C10H13IO5S (P-1) | r2SCAN+rVV10 | closest C–H contact distance: 1.08 Å | closest C–O contact distance: 1.22 Å | nearest-neighbour C–C distance: 1.38 Å | closest O–S contact distance: 1.52 Å | closest O–I contact distance: 1.80 Å
triclinic AuBr8Fe2Rb (No. 2) | r2SCAN+U+rVV10 | V/N: 31.7 Å3/atom
monoclinic Bi2O6S(001) slab (No. 15), slab thickness = 15.6 Å | HISS | surface ionization potential (IP): 7.12 eV
V3MoRh2 (Cmmm) | r2SCAN meta-GGA | DOS at the Fermi level: 1.14 per eV per atom
trigonal BiSbSn (No. 156) | r2SCAN+rVV10 | unscreened Drude plasma energy: 9.75 eV | lowest of the three principal unscreened plasma energies: 9.66 eV | energy of the lowest plasmon mode: 5.12 eV | quasi-static Q_LSPR (−ε1/ε2) at 633 nm: 4.2 | solar-weighted absorptance of an optically thick sample: 7 % | visible transmittance T_vis at a film thickness of 10 nm: 20 %
CsAg2TlCl4 (P2/m) | AK13 | mean electronic dielectric constant ε∞: 3.170 | n_avg (long-wavelength limit, mean over directions): 1.780
tetragonal FeNi3 (No. 139) | r2SCAN meta-GGA | unscreened Drude plasma energy: 6.38 eV | energy of the lowest plasmon mode: 11.56 eV | quasi-static Q_LSPR (−ε1/ε2) at 633 nm: 0.21 | solar-weighted absorptance of an optically thick sample: 32 % | visible transmittance T_vis at a film thickness of 10 nm: 14 % | width of the hyperbolic region: 0.00 eV
monoclinic C12H16Br2N2Na2O7S2 (No. 5), electrons in the conduction band | HSE06 with spin–orbit coupling (remark: The electrons are so heavy that they may hop rather than move in bands, which the calculation assumes) | S (600 K, doping 1e+18 cm⁻³): -784 μV/K | S (600 K, doping 1e+19 cm⁻³): -586 μV/K | S (600 K, doping 1e+20 cm⁻³): -386 μV/K | S (600 K, doping 1e+21 cm⁻³): -180 μV/K